r²SCAN gives ZnAuCuPd (space group F-43m, #216) a Drude plasma energy ħΩ_p of 8.17 eV, an rms band velocity at the Fermi level of 10.7 ×10⁵ m/s and a ρ·λ of 7.93 ×10⁻¹⁶ Ω m².